{"formula": "BaPbV2O6", "sg": "I4mm", "xc": "r2SCAN meta-GGA", "unit cell volume [Å³]": 272.4, "number of formula units Z": 2}
{"formula": "β-silver iodide", "sg": "P63mc, No. 186", "xc": "r²SCAN+rVV10", "unit cell volume [Å³]": 138.4, "number of formula units Z": 2}
{"formula": "EuIrP", "sg": "P213", "xc": "r2SCAN meta-GGA", "unit cell volume [Å³]": 244.3, "number of atoms in the cell": 12}
{"formula": "Mn4Fe2Ga3 intermetallic", "sg": "I4/mmm, No. 139", "xc": "r2SCAN meta-GGA", "unit cell volume (18 atoms) [Å³]": 245.3}
{"formula": "RbAgTe (rubidium silver telluride)", "sg": "I41md, No. 109", "xc": "r²SCAN+rVV10", "unit cell volume [Å³]": 395.6, "number of atoms in the cell": 12}
{"formula": "Fe2IrAl2", "sg": "I4/mmm", "xc": "r2SCAN meta-GGA", "unit cell volume [Å³]": 128.0, "number of atoms in the cell": 10, "volume per atom [Å³]": 12.80}
{"formula": "SnSi5C6", "sg": "Cm, No. 8", "xc": "MACE-MPA-0 (machine-learned potential)", "unit cell volume (24 atoms) [Å³]": 275.2}
{"formula": "Mo3NbNaSe6S2", "sg": "P63/mmc, No. 194", "xc": "r²SCAN+rVV10", "unit cell volume (Z = 2) [Å³]": 581.4}
{"formula": "GaGeO3", "sg": "C2/c, No. 15", "xc": "HSE06 hybrid DFT", "unit cell volume (Z = 8) [Å³]": 490.0, "volume per atom [Å³]": 12.25}
{"formula": "Hf3Ta5N8 (hafnium tantalum nitride)", "sg": "Amm2, No. 38", "xc": "r²SCAN+SOC", "unit cell volume (Z = 2) [Å³]": 349.5}
{"formula": "Cd3BeTeS3", "sg": "R3m, No. 160", "xc": "PBEsol+D3", "unit cell volume (hexagonal axes) [Å³]": 552.3, "number of formula units Z": 3}
{"formula": "SbOI (antimonyl iodide)", "sg": "P4/nmm, No. 129", "xc": "rev-vdW-DF2", "unit cell volume (6 atoms) [Å³]": 139.3, "volume per atom [Å³]": 23.22}